DFT results

Formula  Space group  Method  Result
Pd9Si2  Pnma  DFT (r2SCAN)  unit-cell volume 640.2 Å³; number of formula units Z 4
VO  Cmc21  r2SCAN+U+rVV10  unit-cell volume 636.2 Å³; number of atoms in the cell 64; volume per atom 9.940 Å³
Ba2GaO4  I4/mmm, tetragonal  SevenNet-0 (machine-learned potential)  unit-cell volume 222.7 Å³; number of formula units Z 2
Pb4Cd2S3Se3  C2/m, monoclinic  DFT-LDA  unit-cell volume 579.1 Å³; number of formula units Z 2
Ga4SbP3  P-43m, cubic  DFT (PBE)  unit-cell volume 186.2 Å³; number of formula units Z 1; volume per atom 23.28 Å³
FePb2  Fmmm, orthorhombic  DFT (PBEsol)  unit-cell volume (Z = 8) 505.6 Å³
SrZnSb2  P21/m  r2SCAN+rVV10  unit-cell volume 220.6 Å³; number of formula units Z 2
KNa4LiBi2  R-3m  r2SCAN+rVV10  unit-cell volume (hexagonal axes) 664.1 Å³; number of formula units Z 3
Eu2Sc2Ni7Ge2  Pbam, orthorhombic  PBE+U  unit-cell volume (Z = 2) 424.3 Å³
ordered Cd0.25Hg0.75S  P3m1, trigonal  DFT (PBEsol)  unit-cell volume 405.9 Å³; number of atoms in the cell 16
AgGaSTe  Cc, monoclinic  hybrid DFT (HSE06)  unit-cell volume 415.2 Å³; number of atoms in the cell 16; volume per atom 25.95 Å³
KAu2AsS4  I222, orthorhombic  r2SCAN+rVV10  unit-cell volume 402.7 Å³; number of atoms in the cell 16